Calculated properties

| Compound | Space group | Functional | Volume of the conventional unit cell (6 atoms) [Å³] | Volume per atom [Å³] |
|---|---|---|---|---|
| NiCu<sub>2</sub>Zn<sub>3</sub> | #123 | BEEF-vdW | 78.38 | 13.06 |